Calculated properties

LuV4P2 [P42/mnm]
functional: PBE
volume of the conventional unit cell (Z = 2): 206.6 Å³

RbNi3AlO8 [R-3m]
functional: r2SCAN+rVV10
volume of the conventional unit cell (hexagonal axes): 538.6 Å³
number of atoms in the cell: 39

In2AlP3 [P-3m1]
functional: LDA
volume of the conventional unit cell: 110.6 Å³
number of formula units Z: 1

TiVSi [P4/nmm]
functional: PBEsol
volume of the conventional unit cell: 84.95 Å³
number of formula units Z: 2
volume per atom: 14.16 Å³

Rh2PdGa4 [P4/mmm]
functional: BEEF-vdW
volume of the conventional unit cell (7 atoms): 112.7 Å³
volume per atom: 16.10 Å³

Sm6MoO12 [R-3]
functional: r2SCAN+rVV10
volume of the conventional unit cell (hexagonal axes): 820.8 Å³
number of formula units Z: 3

Bi [Im-3m]
functional: PBEsol
volume of the conventional unit cell: 60.33 Å³
number of atoms in the cell: 2

PNO [I212121]
functional: HSE06
volume of the conventional unit cell (12 atoms): 152.0 Å³

Ni4AgSn2Sb [I4/mmm]
functional: r2SCAN+rVV10
volume of the conventional unit cell: 270.4 Å³
number of atoms in the cell: 16

Sc5Ru3 [P63/mcm]
functional: PBEsol
volume of the conventional unit cell: 292.5 Å³
number of atoms in the cell: 16
volume per atom: 18.28 Å³

KEuCl3 [Cmcm]
functional: r2SCAN+rVV10
volume of the conventional unit cell (Z = 4): 566.4 Å³

HfCr2 [Fd-3m]
functional: PBE
volume of the conventional unit cell: 356.9 Å³
number of atoms in the cell: 24

LiSbS [P21/m]
functional: vdW-DF2
volume of the conventional unit cell: 154.9 Å³
number of atoms in the cell: 6
volume per atom: 25.81 Å³

RbKAuBr4 [Pmmm]
functional: vdW-DF3-opt1
volume of the conventional unit cell: 234.8 Å³
number of formula units Z: 1

K3RhO4 [I4/mmm]
functional: PBEsol
volume of the conventional unit cell (Z = 2): 273.0 Å³

Ru5Co [Pmmm]
functional: SevenNet-0 (machine-learned potential)
volume of the conventional unit cell (6 atoms): 81.33 Å³

TiPtSi [Pnma]
functional: r2SCAN+rVV10
volume of the conventional unit cell: 175.7 Å³
number of formula units Z: 4

MoN [F-43m]
functional: r2SCAN
volume of the conventional unit cell (Z = 4): 99.19 Å³
volume per atom: 12.40 Å³

Al2SnAs2 [Pmn21]
functional: r2SCAN+rVV10
volume of the conventional unit cell (Z = 4): 496.8 Å³
volume per atom: 24.84 Å³

α-La2S3
functional: N12
volume of the conventional unit cell: 483.0 Å³
number of atoms in the cell: 20
volume per atom: 24.15 Å³

Al2GaP2As [P3m1]
functional: LDA
volume of the conventional unit cell: 124.9 Å³
number of atoms in the cell: 6

Sc2GaN3 [P-3m1]
functional: CHGNet 0.3.0 (machine-learned potential)
volume of the conventional unit cell: 65.55 Å³
number of atoms in the cell: 6

Ni2AlSiGe2 [P1]
functional: PET-OMat-S (machine-learned potential)
volume of the conventional unit cell: 171.0 Å³
number of formula units Z: 2

Hf2InN [R-3m]
functional: HSE12s
volume of the conventional unit cell (hexagonal axes, 12 atoms): 201.4 Å³

Na6CTe [P-6m2]
functional: MACE-MPA-0 (machine-learned potential)
volume of the conventional unit cell: 204.4 Å³
number of formula units Z: 1

Au4InSb3 [Cm]
functional: PBEsol
volume of the conventional unit cell (16 atoms): 346.1 Å³

LaY2Cu3 [P4/mmm]
functional: r2SCAN
volume of the conventional unit cell: 131.0 Å³
number of atoms in the cell: 6

K2TlTaSe4 [I-42m]
functional: PBEsol
volume of the conventional unit cell (Z = 2): 492.0 Å³

RbCuF6 [R-3]
functional: LDA
volume of the conventional unit cell (hexagonal axes, Z = 3): 297.7 Å³

antifluorite K2Te
functional: HSE06
volume of the conventional unit cell (12 atoms): 550.1 Å³

Ti2Pt2GaSb [I-42d]
functional: PBEsol
volume of the conventional unit cell (24 atoms): 443.1 Å³

HfZr2TiO8 [P-4m2]
functional: MACE-MPA-0+D3(BJ) (machine-learned potential)
volume of the conventional unit cell: 132.6 Å³
number of formula units Z: 1